With PBEsol+DMFT, we obtain for antiperovskite SnCr3N a Sommerfeld parameter γ of 38.270 mJ/(mol K²).
With PBEsol+DMFT, we obtain for CrCo2S4 in P-42m, #111 a Sommerfeld parameter γ of 45.458 mJ/(mol K²).
Calculations on TiMo2Zr6N3 in C2/m with PBEsol+DMFT yield a Sommerfeld parameter γ of 21.76 mJ/(mol K²).
With PBEsol+DMFT, we obtain for Ta2TiSe4 in C2/m, #12 a Sommerfeld parameter γ of 37.135 mJ/(mol K²).
With PBEsol+DMFT, we obtain for Ga2NbZr3C2 in P-6m2, #187 a Sommerfeld parameter γ of 5.680 mJ/(mol K²).
With PBEsol+DMFT, we obtain for MoTiY2CSi2 in P1, #1 a Sommerfeld parameter γ of 14.140 mJ/(mol K²).
Calculations on HfTiZr2O2 in P1 (at 6 GPa) with PBEsol+DMFT yield a Sommerfeld parameter γ of 4.692 mJ/(mol K²).
With PBEsol+DMFT, we obtain for Cu4Ni6LuLa in P6/mmm, #191 a Sommerfeld parameter γ of 26.20 mJ/(mol K²).
With PBEsol+DMFT, we obtain for the (11-20) surface of CoFeTi2Sb2 in R3m, #160 (film 6.2 angstroms in thickness) a Sommerfeld parameter γ of 47.502 mJ/(mol K²).
With PBEsol+DMFT, we obtain for PdMnZr4P2 in Pm, #6 a Sommerfeld parameter γ of 33.136 mJ/(mol K²).
With PBEsol+DMFT, we obtain for AlCo3Sc2 in R-3m, #166 a Sommerfeld parameter γ of 18.240 mJ/(mol K²).
Calculations on InNiAu2Co in P3m1, #156 (with the lattice vectors of CoAu2AgIn) with PBEsol+DMFT yield a Sommerfeld parameter γ of 117.15 mJ/(mol K²).